DFT results

- D024 TiNi$_{3}$: r²SCAN cell volume 182.1 Å³, number of formula units Z 4
- SrLa3FeN4 [P4/nmm]: r²SCAN cell volume (18 atoms) 330.1 Å³